Computed values

Within r2SCAN meta-GGA, TiScBiCaO6 in R3, No. 146 is found to have a mean atomic volume of 12.6 A^3/atom.
the I-42d copper indium sulfide (110)/P-4m2 Ga2AsP(100) [zincblende (110)] heterojunction was studied in r²SCAN+rVV10 with HSE06 band edges (remark: not checked against measurements), where its ΔEv (CuInS2 relative to Ga2AsP) equals -0.38 eV and its ΔEc (CuInS2 relative to Ga2AsP) equals -0.96 eV.
Fe67.5V7.5P15C10 metallic glass was studied in r2SCAN meta-GGA (remark: a learned potential made the glass; this method failed its lab check), where its vibrational thermal conductivity at 300 K equals 0.84 W m-1 K-1.
C20H24Br2N8O6S2 in P-1, No. 2 was studied in r²SCAN+rVV10, where its zz component of the S electric-field-gradient tensor in its principal axis system equals -1.15 ×10²¹ V/m², its S-site field-gradient asymmetry parameter equals 0.50, its S NQCC (absolute value) equals 1.93 MHz, its frequency of the uppermost S NQR line equals 1.00 MHz, its zz component of the Br electric-field-gradient tensor in its principal axis system equals 74.8 ×10²¹ V/m² and its Br-site field-gradient asymmetry parameter equals 0.09.
Within r²SCAN+U+rVV10, MnZnRbCl5 in C2/c, No. 15 is found to have a spacing between the uppermost valence band and the next one of like spin of 0.00 eV.
LaYPdCu in Amm2 was studied in MACE-MPA-0 (machine-learned potential), where its formation energy equals -0.53 eV per atom.
Neutral Ti on the Zr site (Ti_{Zr}) in TiZr2HfO8 in C2/m, No. 12 (36-atom simulation cell, with respect to the elemental phases) was studied in MACE-MPA-0+D3(BJ) (machine-learned potential), where its ΔEf equals 0.93 eV.
Within r2SCAN meta-GGA, Mg4Ta3NbN8 in R-3m is found to have an interband contribution to ε2 at 0.5 eV of 2.5, an interband contribution to ε2 at 0.75 eV of 0.72, an interband contribution to ε2 at 1 eV of 0.40, an interband contribution to ε2 at 1.25 eV of 0.35, an interband contribution to ε2 at 1.5 eV of 0.37 and an interband contribution to ε2 at 2 eV of 0.35.
Mg at the In position (Mg_{In}) in InTaP2O12S in Cc, No. 9 (growth conditions giving the lowest defect formation energy) was studied in r²SCAN with HSE06 band edges (remark: further charges may be stable), where its formation energy at the VBM for charge state -1 equals 2.95 eV.
RhMgIn3 in Pm-3m was studied in PET-OMat-S (machine-learned potential), where its VRH shear modulus G equals 14.37 GPa, its Young's modulus (Voigt–Reuss–Hill average) equals 39.50 GPa, its single-crystal elastic constant C11 equals 132.0 GPa, its single-crystal elastic constant C12 equals 12.52 GPa, its single-crystal elastic constant C44 equals 2.18 GPa and its ν_VRH equals 0.374.
Bi2CoLa4 in I4/mmm, No. 139 was studied in isotropic Eliashberg theory in r²SCAN, where its superconducting Tc within the isotropic approximation to Eliashberg theory equals 2.0 K.
Within r2SCAN meta-GGA, Ni2Cu8Zn in C2/m is found to have a computed electronic band gap of 0.00 eV.
Within r²SCAN+SOC, electrons in the conduction band of Sr2OI2 in Ibam, No. 72 is found to have a Seebeck coefficient at 900 K and a carrier concentration of 1e+18 cm⁻³ of -558 μV/K, a Seebeck coefficient at 900 K and a carrier concentration of 1e+19 cm⁻³ of -361 μV/K and a Seebeck coefficient at 900 K and a carrier concentration of 1e+20 cm⁻³ of -178 μV/K.
Ga2TeS in R3m, No. 160 was studied in PET-MAD-S 1.6 (machine-learned potential) (remark: doubtful: it relaxed to a cell whose proportions differ from the given one's by over 8%), where its softest optical mode frequency at q = 0 (negative if unstable) equals 55.14 cm⁻¹.
Within r2SCAN meta-GGA, CuRhNiTa in I-4m2, No. 119 is found to have a DOS at EF of 0.44 per eV per atom.
the Bi2PdZr6(0001) surface in P-62m, No. 189 (top layer Zr3Pd, then Zr3Bi2) was studied in r2SCAN meta-GGA, where its vacuum work function equals 3.45 eV.
Within r2SCAN meta-GGA, C10H20N2NiS4 in P21/c, No. 14 is found to have an Eg (r2SCAN, no SOC) of 1.82 eV.
Within r²SCAN with HSE06 band edges, La at the Sr position (La_{Sr}) in Ti3Sr2O8 in C2/m, No. 12 (growth conditions giving the lowest defect formation energy) (remark: further charges may be stable) is found to have a formation energy at the VBM for charge state +1 of -3.69 eV.
NaTl2TmF6 in C2/m was studied in r2SCAN meta-GGA, where its DOS effective mass md* of the conduction band equals 0.55 m₀, its electron effective density of states (Nc) at 300 K equals 1e+19 cm^-3 and its CB1–CB2 separation equals 1.21 eV.
Ti3AgTe6 in R-3, No. 148 was studied in r²SCAN+rVV10, where its largest local spin moment inside an integration sphere equals 0.39 μB.
Within HSE06+SOC, electrons in BiTaF8 in P21/m is found to have a Seebeck coefficient at 300 K and a carrier concentration of 1e+18 cm⁻³ of -650 μV/K, a Seebeck coefficient at 300 K and a carrier concentration of 1e+19 cm⁻³ of -452 μV/K, a Seebeck coefficient at 300 K and a carrier concentration of 1e+20 cm⁻³ of -258 μV/K and a Seebeck coefficient at 300 K and a carrier concentration of 1e+21 cm⁻³ of -88 μV/K.
A neutral Cu vacancy (site 1 of 2) in K2Cu3Se4O12 in P-1 (42-atom cell, from the pure elements) was studied in DFT (PBEsol), where its ΔEf equals 1.71 eV.
Within r²SCAN+rVV10, Rb3Y3PuS8 in R-3m is found to have an absolute local spin moment on Pu including SOC of 3.80 μB and a net spin moment with SOC of 3.85 μB per formula unit.
Bi2Mg3S2Cl8 in C2/m, No. 12 was studied in PBEsol+D3(BJ), where its computed smallest valence-to-conduction band gap at the same k-point equals 2.021 eV.